crystal, space group, functional, result
Zr3Ti3CoSeS, P-6, vdW-DF3-opt1, unit-cell volume (Z = 1) 147.1 Å³
α-Ga2O3, R-3c, DFT (r2SCAN), "unit-cell volume (hexagonal axes, Z = 6) 289.2 Å³; volume per atom 9.641 Å³"
CoBe, Pm-3m, DFT (r2SCAN), unit-cell volume (2 atoms) 17.04 Å³
Rb2Li2PbO4, C2/m, DFT (r2SCAN), unit-cell volume 259.9 Å³; number of formula units Z 2; volume per atom 14.44 Å³